[r2SCAN] Hg3La (No. 194): conventional cell volume = 207.6 Å³, number of formula units Z = 2, volume per atom = 25.95 Å³
[SevenNet-0 (machine-learned potential)] NaCl-type strontium monosulfide: unit-cell volume = 223.0 Å³, number of formula units Z = 4, volume per atom = 27.88 Å³